1. Ca₃Ga₂Sn₂SiO₁₂ (I4₁/acd, No. 142), at 300 kelvin: DFT (r2SCAN) median MFP of heat-carrying phonons 55 nm, median heat-carrier speed 3.5 km s⁻¹, κ-weighted median phonon relaxation time 13 ps
2. Ag₇TaS₆ (Pc, No. 7), self-trapped electron polaron: DFT (r2SCAN) (remark: no self-trapped carrier was found) self-trapping energy 0.00 eV
3. Mn₉Fe₄O₂₄ (Cm, No. 8): hybrid DFT (HSE06) theoretical minimum direct band gap 2.37 eV
4. ThCu2Sb2 (P-3m1), +2.25% biaxial strain in the (0001) plane: DFT (PBEsol) near-Fermi-level density of states (DOS, window half-width ≈ 0.2 eV) 0.195 states/eV per atom, E(ε) − E(0) 12.86 meV atom⁻¹, average in-plane stress (σxx + σyy)/2 (tensile > 0) 3.888 GPa
5. TcAl₂ (P6₂22, No. 180): DFT (r2SCAN) mean atomic volume 14.2 Å3/atom
6. Li2Al3AsS4 (I-4m2): derived from the RPA on formation and cohesion (on r²SCAN's orbitals) RPA heat of formation per unit mass 4.305 kJ/g
7. Mn₅Fe₃ (Cmmm, No. 65): DFT (r2SCAN) G 66.0 GPa, E-modulus 167 GPa, Poisson's ratio 0.27, volumetric mass density 7.25 g/cm³, modulus of hydrostatic compression 119 GPa, Ranganathan–Ostoja-Starzewski anisotropy index 2.6
8. CH₅ClNO₃PZn (P2₁/c, No. 14): r²SCAN+rVV10 elastic modulus c11 54.8 GPa, elastic modulus c12 20.3 GPa, elastic modulus c13 32.3 GPa, elastic modulus c22 47.5 GPa, elastic modulus c23 23.5 GPa, elastic modulus c33 51.9 GPa
9. rhodium(111)/alumina(100) (β-gallia structure) stack: r²SCAN+rVV10 (remark: this method failed a lab check: a work of adhesion's change between two substrates) ideal work of separation (W_sep) 0.79 J m⁻², Wad (capped at 2γ_metal) 0.79 J m⁻², wetting angle θ 135 deg
10. La₅CoRe₃O₁₆ (P1̄, No. 2): r²SCAN+U ΔE_hull 12 meV atom⁻¹, volumetric mass density 8.05 g/cm³, ΔEf with SOC -2.865 eV per atom
11. MgIn2N2 (R-3m): GW (G₀W₀@r²SCAN) theoretical bandgap energy 1.00 eV
12. HfTi₂Al (P4/mmm, No. 123): DFT (r2SCAN) elastic modulus c11 153 GPa, elastic modulus c12 78.1 GPa, elastic modulus c13 79.8 GPa, elastic modulus c33 161 GPa, elastic modulus c44 85.1 GPa, elastic modulus c66 104 GPa